First-principles data

At the r2SCAN+rVV10 level, amorphous 69.3HfO2·30.7Sc2O3 (remark: a learned potential made the glass) shows an electronic dielectric constant of 4.31 and a static dielectric constant of 20.4.
According to r2SCAN+rVV10, amorphous 52.4In2O3·29ZnO·8.9Ga2O3·9.7SiO2 (remark: a learned potential made the glass) has an electronic dielectric constant of 4.23 and a static dielectric constant of 15.2.